Simulation summary

r2SCAN+U+rVV10 run on monoclinic MnGa₂Cl₈ (Pc, No. 7) finished: shear modulus μ = 8.6 GPa, Young's modulus (Y) = 21.6 GPa, Poisson coefficient = 0.26, theoretical density = 2.83 g cm⁻³, hydrostatic bulk modulus = 14.0 GPa, universal anisotropy index A^U = 0.47
r2SCAN meta-GGA run on hexagonal CaRh₃ZnSi (P6̄m2, No. 187) finished: shear modulus μ = 52.7 GPa, Young's modulus (Y) = 141 GPa, Poisson coefficient = 0.34, theoretical density = 7.40 g cm⁻³, hydrostatic bulk modulus = 140 GPa, universal anisotropy index A^U = 0.53
r2SCAN+rVV10 run on SrCa2Se3 (Immm) finished: shear modulus μ = 34.5 GPa, Young's modulus (Y) = 84.4 GPa, Poisson coefficient = 0.22, theoretical density = 4.10 g cm⁻³, hydrostatic bulk modulus = 51.1 GPa, universal anisotropy index A^U = 0.47
r2SCAN meta-GGA run on orthorhombic Nb₃W₃Mo₂ (Immm, No. 71) finished: shear modulus μ = 101 GPa, Young's modulus (Y) = 267 GPa, Poisson coefficient = 0.32, theoretical density = 12.9 g cm⁻³, hydrostatic bulk modulus = 254 GPa, universal anisotropy index A^U = 0.32
r2SCAN meta-GGA run on cubic ordered Sr₀.₅Ca₀.₅Al₂ (F4̄3m, No. 216) finished: shear modulus μ = 41 GPa, Young's modulus (Y) = 99 GPa
r2SCAN meta-GGA run on tetragonal SrAg₂Si₂ (I4/mmm, No. 139) finished: shear modulus μ = 47 GPa, Young's modulus (Y) = 116 GPa
r2SCAN+U run on huntite-type CeSc₃(BO₃)₄ finished: shear modulus μ = 50.5 GPa, Young's modulus (Y) = 137 GPa, Poisson coefficient = 0.36, theoretical density = 3.82 g cm⁻³, hydrostatic bulk modulus = 154 GPa, universal anisotropy index A^U = 2.5
r2SCAN meta-GGA run on orthorhombic PtGe₂ (Pnnm, No. 58) finished: shear modulus μ = 61 GPa, Young's modulus (Y) = 158 GPa
r2SCAN meta-GGA run on monoclinic Na₂ZnGeO₄ (Pc, No. 7) finished: shear modulus μ = 30 GPa, Young's modulus (Y) = 79 GPa
r2SCAN+rVV10 run on trigonal Sr₂YSe₃ (P3̄m1, No. 164) finished: shear modulus μ = 37.4 GPa, Young's modulus (Y) = 92.4 GPa, Poisson coefficient = 0.24, theoretical density = 5.02 g cm⁻³, hydrostatic bulk modulus = 58.6 GPa, universal anisotropy index A^U = 1.2
r2SCAN+rVV10 run on monoclinic Sr₃SbP (P2₁/c, No. 14) finished: shear modulus μ = 19.6 GPa, Young's modulus (Y) = 49.5 GPa, Poisson coefficient = 0.26, theoretical density = 4.06 g cm⁻³, hydrostatic bulk modulus = 34.0 GPa, universal anisotropy index A^U = 0.48
r2SCAN meta-GGA run on ScRuZn2 (I4/mmm) finished: shear modulus μ = 49.1 GPa, Young's modulus (Y) = 132 GPa, Poisson coefficient = 0.34, theoretical density = 7.68 g cm⁻³, hydrostatic bulk modulus = 137 GPa, universal anisotropy index A^U = 2.4
r2SCAN+U run on double perovskite La₂CoTiO₆ finished: shear modulus μ = 74.3 GPa, Young's modulus (Y) = 194 GPa, Poisson coefficient = 0.30, theoretical density = 6.45 g cm⁻³, hydrostatic bulk modulus = 164 GPa, universal anisotropy index A^U = 0.15
r2SCAN meta-GGA run on triclinic CuVMoTeO₈ (P1̄, No. 2) finished: shear modulus μ = 18 GPa, Young's modulus (Y) = 45 GPa
r2SCAN meta-GGA run on TaPd6Sb (P4/mmm) finished: shear modulus μ = 57.0 GPa, Young's modulus (Y) = 155 GPa, Poisson coefficient = 0.36, theoretical density = 12.4 g cm⁻³, hydrostatic bulk modulus = 179 GPa, universal anisotropy index A^U = 0.39
r2SCAN meta-GGA run on chalcopyrite AgInTe₂ finished: shear modulus μ = 14 GPa, Young's modulus (Y) = 38 GPa
r2SCAN meta-GGA run on orthorhombic YInSi (Cmcm, No. 63) finished: shear modulus μ = 22.8 GPa, Young's modulus (Y) = 61.9 GPa, Poisson coefficient = 0.35, theoretical density = 5.64 g cm⁻³, hydrostatic bulk modulus = 69.8 GPa, universal anisotropy index A^U = 3.8
r2SCAN meta-GGA run on orthorhombic ordered Cu₃Sn₀.₅Si₀.₅ (Pmm2, No. 25) finished: shear modulus μ = 51.2 GPa, Young's modulus (Y) = 137 GPa, Poisson coefficient = 0.34, theoretical density = 8.51 g cm⁻³, hydrostatic bulk modulus = 137 GPa, universal anisotropy index A^U = 0.51
r2SCAN meta-GGA run on hexagonal Hf₅GaSn₃ (P6₃/mcm, No. 193) finished: shear modulus μ = 78 GPa, Young's modulus (Y) = 194 GPa
r2SCAN meta-GGA run on hexagonal Mg₄IrPdIn₂ (P6̄m2, No. 187) finished: shear modulus μ = 28.6 GPa, Young's modulus (Y) = 77.0 GPa, Poisson coefficient = 0.35, theoretical density = 6.65 g cm⁻³, hydrostatic bulk modulus = 82.0 GPa, universal anisotropy index A^U = 0.77
r2SCAN+rVV10 run on orthorhombic SrAg₂GeSe₄ (I222, No. 23) finished: shear modulus μ = 16.1 GPa, Young's modulus (Y) = 43.2 GPa, Poisson coefficient = 0.34, theoretical density = 5.72 g cm⁻³, hydrostatic bulk modulus = 41.5 GPa, universal anisotropy index A^U = 0.58
r2SCAN meta-GGA run on trigonal Sc₂O₂S (P3̄m1, No. 164) finished: shear modulus μ = 80 GPa, Young's modulus (Y) = 204 GPa
r2SCAN meta-GGA run on hexagonal HfZrGe (P6̄2m, No. 189) finished: shear modulus μ = 82.4 GPa, Young's modulus (Y) = 205 GPa, Poisson coefficient = 0.25, theoretical density = 9.55 g cm⁻³, hydrostatic bulk modulus = 134 GPa, universal anisotropy index A^U = 0.20
r2SCAN+rVV10 run on Ba2Rh2SnSi (P4mm) finished: shear modulus μ = 19.4 GPa, Young's modulus (Y) = 48.0 GPa, Poisson coefficient = 0.24, theoretical density = 5.89 g cm⁻³, hydrostatic bulk modulus = 24.6 GPa, universal anisotropy index A^U = 3.3